At the r2SCAN level, tetragonal Zn2TlSb2 [I4cm] shows a net moment per formula unit of 0.00 μB.

At the r2SCAN level, Y2CoRu3Si4 [P-4m2] shows a total magnetic moment of 0.00 μB per formula unit.

At the PBEsol level, trigonal Pt3SiH3 [P-3m1] shows a magnetic moment of 0.00 μB/formula unit.

At the LAK level, hexagonal LaOs2 [P6_3/mmc] (remark: in its own antiferromagnetic order) shows a total spin moment of 0.00 μB per formula unit.

At the r2SCAN level, orthorhombic Cu3Zn2Ga [Pmma] shows a net magnetic moment per f.u. of 0.00 Bohr magnetons.

At the r²SCANh level, cubic CaMg15C8 [F-43m] shows a total magnetic moment of 0.00 μB per formula unit.

At the PBE+U level, trigonal CaAgFeF6 [P-31c] (remark: another spin order may be lower) shows a net magnetic moment per f.u. of 5.00 Bohr magnetons.

According to r²SCAN+rVV10, CaTeBrF [P4/nmm] has a net moment of 0.00 μB/formula unit.

At the r2SCAN level, rhombohedral Co5Pd3 [R3m] (remark: another spin order may be lower) shows a total spin moment of 10.75 μB per formula unit.

According to r²SCANh, triclinic La3Bi5Tc8O40 [P1] has a total magnetic moment of 0.00 μB per formula unit.

According to HSE06+D3, orthorhombic P4S [Amm2] has a net moment of 0.00 μB/formula unit.

At the r2SCAN level, rhombohedral La2NiMnO6 [R-3] shows a magnetic moment per formula unit of 5.0 μB.